r2SCAN predicts that V10Si6C (P-31m) has a magnetic moment of 0.66 μB per formula unit.
TPSS gives LaVO3 (Pm-3m) (remark: not the ground state; doubtful) a M_tot per f.u. of 1.99 Bohr magnetons.
r2SCAN gives SeO2 (Ama2) a magnetic moment of 0.00 μB/formula unit.
PBEsol predicts that LiCaSb (No. 186) has a net magnetic moment of 0.00 μB/formula unit.